Computed values

DFT (r2SCAN) run on HfZrNb2Sn2 [I4mm, No. 107], Ga on the Sn site (Ga_Sn) (next to 4 Hf, 4 Nb and 1 Zr), site fraction 1/10 finished: density of states within about 0.4 eV of the Fermi level = 0.589 states/eV per atom
r2SCAN+rVV10 run on CuMgGe3N5 [P2_1/c, No. 14] finished: density = 5.23 g/cm³, energy above competing phases = 39 meV/atom, cohesive energy = 4.59 eV/atom